Simulation summary

DFT-PBE run on MnPbS₂ (#12) finished: unit cell volume (Z = 2) = 173.5 Å³
DFT-r2SCAN run on CaNiAl₄Ge₂ (#166) finished: unit cell volume (hexagonal axes, Z = 3) = 454.3 Å³, volume per atom = 18.93 Å³
SevenNet-l3i5 (machine-learned potential) run on B2 VRu (Pm-3m) finished: unit cell volume (2 atoms) = 27.40 Å³
r2SCAN+rVV10 run on SnGe₂O₅ (#14) finished: unit cell volume = 378.9 Å³, number of formula units Z = 4
DFT-r2SCAN run on Cd₄Se₃S (#160) finished: unit cell volume (hexagonal axes) = 670.8 Å³, number of formula units Z = 3
DFT-PBE run on TiRuPtSi₂ (#119) finished: unit cell volume = 153.8 Å³, number of atoms in the cell = 10
DFT-HSE06 run on La₃Fe₂Au₂ (#12) (remark: doubtful: a missing or small moment may come from starting with too little spin, or none) finished: unit cell volume = 332.8 Å³, number of atoms in the cell = 14
MACE-MPA-0 (machine-learned potential) run on MnCu₄Hg₅ (#123) finished: unit cell volume = 171.2 Å³, number of atoms in the cell = 10
DFT-HSE06 run on RbTlH₂S₂ (#87) finished: unit cell volume (Z = 4) = 542.2 Å³, volume per atom = 22.59 Å³
DFT-r2SCAN run on AlB2-type HfB2 (P6/mmm) finished: unit cell volume (3 atoms) = 29.64 Å³
DFT-r2SCAN run on SrSnSe₂ (#166) finished: unit cell volume (hexagonal axes) = 354.7 Å³, number of atoms in the cell = 12
DFT-r2SCAN run on AgSbTe (#12) finished: unit cell volume = 354.6 Å³, number of atoms in the cell = 12